DFT results

orthorhombic RuB2(110)/hexagonal Ti2AlC(0001) interface
functional: r2SCAN+rVV10
work of separation per unit area: 5.50 J m-2
minimum distance across the interface d_min: 2.24 Å
Φ(film) − Φ(substrate): 0.648 eV

SrSnO3 (space group Cmcm), substitutional chlorine impurity at the oxygen site, Wyckoff position 8f (0, 0.37, 0.55), at the chemical potential limit most favorable to the defect
functional: r2SCAN with HSE06 band edges
remark: further charges may be stable
formation energy (charge -1, Fermi level at VBM): 8.39 eV

BaZnPH (space group P3m1)
functional: MACE-MPA-0+D3(BJ) (machine-learned potential)
softest optical mode frequency at q = 0 (negative if unstable): 112.9 1/cm

CoPt3 (space group C2/m), biaxially strained by +3.6% in the (001) plane
functional: GGA-PBEsol
softest optical mode frequency at q = 0 (negative if unstable): 73.75 1/cm

CuH3NCl (space group I213), S substituting for Cl, 1 in 8
functional: DFT-LDA
total magnetization of the cell: 0.999 μ_B
maximum site-projected spin moment: 0.199 μ_B

BeAl2O4 (space group Fd-3m)
functional: the RPA on the bulk modulus (on r2SCAN's orbitals)
B_RPA: 235 GPa
measured: BeAl2O4 (chrysoberyl, Pnma): bulk modulus 242 GPa (single crystal, isothermal, pressure derivative assumed 4, static compression)

Er2TeSe2 (space group Immm)
functional: r2SCAN+rVV10
atomic volume: 31 Å³/atom

CaAg2Si2 (space group I4/mmm)
functional: r2SCAN meta-GGA
r2SCAN resistivity of a square wire of width 8 nm at 300 K, including any spin-orbit correction: 19.8 uOhm cm
Drude relaxation time at 300 K (r2SCAN, with any spin-orbit correction): 17.8 fs
Ziman resistivity ρ_e-ph at T = 77 K (r²SCAN plus SOC correction, if any): 1.18 uOhm cm
r2SCAN plasma energy including any spin-orbit correction: 5.53 eV
r2SCAN phonon-limited temperature coefficient of resistivity α at 300 K with any correction for spin-orbit coupling: 0.382 % per K
maximum-to-minimum directional resistivity ratio from r2SCAN with any spin-orbit coupling correction: 1.58

BaCa2Sb2 (space group P-3m1), T = 600 K
functional: r2SCAN+rVV10
ω at 50% κ_ph accumulation: 45 1/cm
ω at 90% κ_ph accumulation: 73 1/cm

Ba2LaTe3 (space group C2/m)
functional: r2SCAN+rVV10
atomic volume: 39 Å³/atom

Zr2Nb3W (space group R-3m)
functional: r2SCAN meta-GGA
number of electrons in occupied 4d states per Zr atom: 2.9
occupied Zr 4d band center relative to the Fermi level: -1.11 eV
number of electrons in occupied 4d states per Nb atom: 4.3
occupied Nb 4d band center relative to the Fermi level: -1.55 eV
number of electrons in occupied 5d states per W atom: 5.0
occupied W 5d band center relative to the Fermi level: -1.62 eV

Y2PtP (space group Amm2)
functional: GGA-PBEsol
softest optical mode frequency at q = 0 (negative if unstable): 107.6 1/cm
electron-phonon coupling strength λ: 0.328
electron MFP at 300 K: 6.950 nm

RbDy2CuSe4 (space group Cmcm)
functional: r2SCAN and r2SCAN+rVV10
static ε_r: 14

MgBeSi2P4 (space group I-4)
functional: r2SCAN meta-GGA
largest principal value of the r2SCAN BTE lattice thermal conductivity tensor at 300 K: 37.24 W m⁻¹ K⁻¹

Sr3Pt5In6 (space group Pmmn)
functional: r2SCAN meta-GGA
theoretical bandgap: 0.0 eV

melt-quenched amorphous Si23.5Al15.7O41.4N19.5
functional: r2SCAN+rVV10
remark: a learned potential made the glass; this method failed its lab check; its conductivities tend to be low
κ_AF at 300 K: 1.18 W m⁻¹ K⁻¹
thermal diffusivity D at T = 300 K: 0.563 mm²/s

In4AsP3 (space group Amm2)
functional: r2SCAN+rVV10 and r2SCAN
Fröhlich polaron constant α of conduction electrons: 0.098
polaronic binding energy of a conduction electron: 3.8 meV
e⁻ polaron eff. mass: 0.061 m0
Frohlich coupling strength for holes: 0.266
polaron binding energy E_p (holes): 10 meV
mean polar LO phonon energy: 39 meV

NbFeB4 (space group P6/mmm)
functional: r2SCAN meta-GGA
E_form: -0.4 eV atom⁻¹

Ba2GeTe2Se2 (space group P21/m)
functional: r2SCAN+rVV10
vibrational Helmholtz free energy at 50 K: 19 meV per atom
vibrational Helmholtz free energy at 100 K: 11 meV per atom
vibrational Helmholtz free energy at 200 K: -19 meV per atom
vibrational Helmholtz free energy at 298 K: -61 meV per atom
vibrational Helmholtz free energy at 600 K: -233 meV per atom
vibrational Helmholtz free energy at 1000 K: -522 meV per atom

rhombohedral BaTiO3, barium self-interstitial
functional: HSE06 hybrid DFT
trap level E_t − E_v (+/2+): 3.39 eV
trap depth E_c − E_t (+/2+): 0.81 eV

melt-quenched amorphous Ta2O5, substitutional iodine impurity at the oxygen site, averaged over sites
functional: r2SCAN meta-GGA
remark: the same calculation in HSE06 failed its lab check; a learned potential made the glass
trap level E_t − E_v (0/+): 3.52 eV
acceptor ionization energy (-/0): 3.51 eV
trap level E_t − E_v (-/+): 3.51 eV

C14H11BrClNO (space group P-1)
functional: r2SCAN+rVV10
number of electrons in occupied 2p states per N atom: 3.5
normalized first moment of the occupied N 2p projected density of states about the VBM: -4.25 eV
number of electrons in occupied 4p states per Br atom: 5.0
normalized first moment of the occupied Br 4p projected density of states about the VBM: -2.79 eV
number of electrons in occupied 3p states per Cl atom: 5.1
normalized first moment of the occupied Cl 3p projected density of states about the VBM: -3.61 eV

C16H12FeN6S4 (space group P21/c)
functional: r2SCAN+rVV10
mean phonon frequency ⟨ω⟩ for Fe atoms: 173 1/cm
mean phonon frequency ⟨ω⟩ for C atoms: 825 1/cm
mean phonon frequency ⟨ω⟩ for N atoms: 627 1/cm
mean phonon frequency ⟨ω⟩ for H atoms: 1678 1/cm
mean phonon frequency ⟨ω⟩ for S atoms: 233 1/cm

MgGa2Ge2 (space group P-3m1)
functional: r2SCAN meta-GGA
ρ × λ (worst axis): 37.4 ×10⁻¹⁶ Ω m²